DFT results

1. Cr2FeC2 (Cmcm, no. 63): DFT-r2SCAN K0 199 GPa
2. CsLiFeS2 (Cmme, no. 67): DFT-r2SCAN K0 31 GPa